DFT results

r2SCAN run on Ru₂Zr in Fd3̄m, No. 227 finished: cell volume V = 393.1 Å³, number of atoms in the cell = 24
HSE06 run on HfGeO₄ (hafnium germanate) in P4̄2₁m, No. 113 finished: volume of the unit cell (12 atoms) = 130.7 Å³
r2SCAN run on AgAl in Fd3̄m, No. 227 finished: cell volume V = 270.7 Å³, number of formula units Z = 8, volume per atom = 16.92 Å³
r2SCAN+rVV10 run on CeCs₂Hg₂S₅ in P2/c, No. 13 finished: unit cell volume = 597.2 Å³, number of atoms in the cell = 20
PBEsol run on CuGaS₂ (copper gallium disulfide) in P3m1, No. 156 finished: conventional cell volume = 73.99 Å³, number of formula units Z = 1, volume per atom = 18.50 Å³
PBE run on NbSe₄ in P4/mcc, No. 124 finished: volume of the conventional unit cell = 232.3 Å³, number of formula units Z = 2
r2SCAN run on AgSc₄Sn₄Zn₃ in Imm2, No. 44 finished: volume of the conventional unit cell = 483.2 Å³, number of formula units Z = 2, volume per atom = 20.13 Å³
PBEsol run on CsPdRbSe₂ in C2/m, No. 12 finished: unit cell volume (20 atoms) = 599.7 Å³
GFN1-xTB (tight binding) run on GaAl3As3Bi in R3m finished: unit cell volume (hexagonal axes, 24 atoms) = 617.2 Å³
r2SCAN+rVV10 run on alpha-mercuric sulfide finished: unit-cell volume (6 atoms) = 142.9 Å³
PBEsol run on Cu₄Nb in I4/m, No. 87 finished: conventional cell volume = 126.5 Å³, number of formula units Z = 2
MACE-MPA-0+D3(BJ) (machine-learned potential) run on Bi₅SbSeTe₈ in Cm, No. 8 finished: cell volume V = 988.1 Å³, number of formula units Z = 2